Computed values

[HSE06+SOC] CaUO4 (R-3m), holes: highest power factor normalised by the relaxation time at 300 K = 36 ×10¹⁰ W/(m K² s), highest power factor normalised by the relaxation time at 600 K = 48 ×10¹⁰ W/(m K² s), highest power factor normalised by the relaxation time at 900 K = 47 ×10¹⁰ W/(m K² s)
[r2SCAN+rVV10] C8H12Cl4N4S2Zn (P-1): calculated minimum direct band gap = 3.48 eV
[MACE-MPA-0 (machine-learned potential)] AgIn2BiS2 (I-4m2): G_VRH = 11.97 GPa, E_Hill = 33.04 GPa, stiffness matrix element C11 = 60.62 GPa, stiffness matrix element C12 = 37.07 GPa, stiffness matrix element C13 = 41.04 GPa, stiffness matrix element C33 = 55.24 GPa
[HSE06] ferroelectric orthorhombic HfO2, defect pair of Mg replacing Hf and Mg replacing Hf (remark: Mg_Hf–Mg_Hf(-4) may not be converged): transition level ε(4-/2-) measured from the VBM = 2.02 eV, transition level ε(4-/2-) measured down from the CBM = 4.06 eV
[rVV10] Ti2Au2Cu2InAl (P-4m2): volume = 16.5 A^3/atom
[r2SCAN+rVV10 shifted to the HSE06 gap] Ba2InSbS5 (Cmc2_1): calculated absorption onset relative to the band gap = 0.56 eV, direct absorption onset at α = 10 μm⁻¹ = 3.06 eV, α at 589 nm (direct transitions only) = 0.00 per μm, theoretical maximum power conversion efficiency of a 0.5 μm thick solar cell from direct absorption = 9.2 %
[r2SCAN+rVV10] Fe(111) [Im-3m] on BAs(111)A [F-43m], coincidence cell 3: shortest film–substrate distance = 1.96 Å, interface dipole (ID) = 0.0339 eV
[r2SCAN] K4CdPd3O8 (C2/m): DOS effective mass md* of the conduction band = 1.8 m0, Nc at 300 K = 5.9e+19 cm^-3, gap to the next-higher conduction band = 0.25 eV, hole effective mass = 2.0 m0, valence-band density-of-states effective mass = 2.3 m0, valence band effective density of states Nv at 300 K = 8.6e+19 cm^-3
[r2SCAN+rVV10 shifted to the HSE06 gap] C5H15Cl2NPW (P-1): RI at 589 nm (10° from the c axis) = 1.80, n (λ = 589 nm, E at 19° to a) = 1.90, index of refraction at 16° to the b-axis for a wavelength of 589 nm = 1.97
[HSE06] SrSc2S4 (Pnma), interstitial Sr (remark: further charges may be stable): transition level ε(+/2+) measured from the VBM = 2.21 eV, transition level ε(+/2+) measured down from the CBM = 0.12 eV
[r2SCAN] Ba3Cu3Sc3InO12 (I222): E_above_hull = 0.0 meV/atom, cohesive energy = 5.58 eV atom⁻¹, density = 5.75 g/cm^3
[r2SCAN] Ti4NiGaN2 (P-6m2): saturation magnetization = 0.018 T, spin polarization at EF = 0.0 %
[r2SCAN+D3] amorphous Ge0.05As0.17Te0.78 (remark: a learned potential made the glass): energy of formation per atom = 0.101 eV atom⁻¹
[PBEsol] MgPt2Ni (P4/mmm), spins ferromagnetic: formation energy per atom = -0.45 eV atom⁻¹
[PBEsol] Y4SiGeTe2 (Imma), Imma order with 62% unlike pairs: density of states within about 0.4 eV of the Fermi energy = 0.301 states/eV per atom, configurational energy (P2/m ordering taken as zero) = 36.14 meV/atom
[optPBE-vdW] Rb2ReBr6 (111) surface (Fm-3m), 12.1 Å film (remark: not the ground state): surface EA = 4.50 eV
[r2SCAN with HSE06 band edges] CdSe(10-10) with a PtGa2 overlayer (remark: this method failed a lab check: a barrier's change between two contacts on one III–V crystal; this method failed a lab check: a barrier's change between two nitrides or other such compounds on Si or Ge): Ec − EF at the interface = 0.09 eV, EF − Ev at the interface = 1.32 eV
[MACE-MPA-0 (machine-learned potential)] BaSnWO6 (P312): bulk elastic modulus = 81 GPa
[r2SCAN] SrGd2O4 (Pnma), at 300 K: median MFP of heat-carrying phonons = 18 nm, median group velocity of heat-carrying phonons = 2.5 km s⁻¹, median phonon lifetime (heat-carrying modes) = 6.3 ps
[r2SCAN+rVV10 with HSE06 band edges] FeNi3(110) [Pm-3m] contact to Cu2SiS3(010) [Cc] (remark: this method failed a lab check: a barrier's change between two metals on one substrate): Ec − EF at the interface = 1.59 eV, EF − Ev at the interface = 0.92 eV
[PBEsol] YFeB (P4/nmm), +1% biaxial strain in the (001) plane: density of states within about 0.2 eV of the Fermi energy = 1.039 states/eV per atom, spin polarization near the Fermi level = -16.65 %, maximum local spin moment = 0.641 μB, E_MCA (positive: easy axis, negative: easy plane) = 0.020 meV/atom, MCA energy density (+ easy axis, − easy plane) = 0.208 MJ/m³, orbital contribution to the magnetic moment of the most magnetic element = 0.019 μB
[HISS] Au2ZnGeTe4 (I-4): volume = 29.4 A^3/atom
[PBEsol] BaBi2Al2O7 (R32), +1.5% biaxial strain in the (0001) plane, other dimensions held: minimum optical phonon frequency ω_min at the Γ point (imaginary modes negative) = 22.22 cm-1
[r2SCAN+U] BiMnO3 (C2/c), at 300 K: median MFP of heat-carrying phonons = 22 nm, median group velocity of heat-carrying phonons = 2.1 km s⁻¹, median phonon lifetime (heat-carrying modes) = 8.9 ps